Simulation summary

r2SCAN meta-GGA predicts that TlIn11(PF6)12 (P-3m1) has a total magnetic moment per formula unit of 0.00 μB. GAM predicts that Fe2Co3Ni (P4mm) (remark: another spin order may be lower) has a total magnetic moment per formula unit of 11.65 μB. r2SCAN meta-GGA gives GaPt₂Mg₂ (C2/c) a total magnetic moment per formula unit of 0.00 μB. GGA-PBEsol predicts that CrAl₂Y₆N₃ (C2/m) (remark: not the ground state) has a total magnetic moment per formula unit of 4.08 μB. SOGGA predicts that HfCuMgO₄ (Imma) (remark: another spin order may be lower) has a total magnetic moment per formula unit of 1.00 μB. r2SCAN meta-GGA predicts that Hf3WN4 (Pm-3m) (remark: the magnetic order is undecided) has a total magnetic moment per formula unit of 0.30 μB. WC predicts that NaFeF3 (Pnma) (remark: other calculations of this phase find no net moment) has a total magnetic moment per formula unit of 4.0 μB. r2SCAN+rVV10 predicts that ThBa₂S₆ (I4₁/amd) has a total magnetic moment per formula unit of 0.00 μB. GGA-PBEsol gives Cu₈Ag₄NiCo₃ (P3m1) (remark: another spin order may be lower) a total magnetic moment per formula unit of 5.29 μB. r2SCAN+rVV10 predicts that GaYBa₂Te₅ (Cmc2₁) has a total magnetic moment per formula unit of 0.00 μB. r2SCAN meta-GGA predicts that ReTa (Pm-3m) has a total magnetic moment per formula unit of 0.00 μB. rev-vdW-DF2 predicts that VCaI₄ (P2/m) (remark: another spin order may be lower) has a total magnetic moment per formula unit of 3.0 μB. r2SCAN meta-GGA predicts that LuY2Ge2 (P4/mbm) (remark: the magnetic order is undecided) has a total magnetic moment per formula unit of 0.32 μB. r2SCAN meta-GGA predicts that RhVAs (P-62m) has a total magnetic moment per formula unit of 0.00 μB. r2SCAN+rVV10 predicts that Zn12GaAl3Sb8Te10 (P21212) has a total magnetic moment per formula unit of 0.00 μB. r2SCAN+rVV10 gives Na₄O₃H₂ (Pbam) a total magnetic moment per formula unit of 0.00 μB.